Crystal, Symmetry, Theory, Remark, Result
SmErIn2Se4, P2/m, r²SCAN+rVV10, -, volume of the unit cell (Z = 1) 225.6 Å³; volume per atom 28.20 Å³
fcc Co, -, DFT-PBE, -, volume of the unit cell 43.43 Å³; number of atoms in the cell 4
HfNb2O4, I41/amd, r²SCAN+D3(BJ), doubtful: this method may have relaxed the cell to another structure than the given one, volume of the unit cell 308.6 Å³; number of formula units Z 4
Al2B2GaN5, "R3m, No. 160", DFT (r2SCAN), -, volume of the unit cell (hexagonal axes) 265.1 Å³; number of formula units Z 3
BiFe12O19, "Ama2, No. 40", r²SCAN+U, -, volume of the unit cell (128 atoms) 1405 Å³; volume per atom 10.98 Å³
B2 AgY, -, DFT (LDA), -, volume of the unit cell (Z = 1) 44.36 Å³
SnGeSe2, P4mm, rVV10, -, volume of the unit cell 109.5 Å³; number of formula units Z 1
Fe5Mn, "Amm2, No. 38", DFT (r2SCAN), -, volume of the unit cell 151.3 Å³; number of formula units Z 2
AgBaNaSe2, "Cmme, No. 67", DFT (r2SCAN), -, volume of the unit cell (Z = 4) 541.0 Å³; volume per atom 27.05 Å³
RuTa, "P4/mmm, No. 123", DFT-PBE, -, volume of the unit cell 31.98 Å³; number of atoms in the cell 2; volume per atom 15.99 Å³
ordered Zn0.5Cd0.5AlCl4, "P1, No. 1", rVV10, -, volume of the unit cell (12 atoms) 313.4 Å³; volume per atom 26.12 Å³
YTeF, P63mc, PBEsol+D3(BJ), -, volume of the unit cell (6 atoms) 135.9 Å³
AsIn5N4, "R3m, No. 160", MACE-MPA-0 (machine-learned potential), -, volume of the unit cell (hexagonal axes) 550.2 Å³; number of formula units Z 3
HfPtSi, "Pnma, No. 62", PET-OMAD-S (machine-learned potential), -, volume of the unit cell (12 atoms) 189.4 Å³
GaIn2Sb3, "P3m1, No. 156", SevenNet-l3i5 (machine-learned potential), -, volume of the unit cell (Z = 1) 206.8 Å³
CdThTeO6, P312, r²SCAN+rVV10, -, volume of the unit cell (9 atoms) 125.9 Å³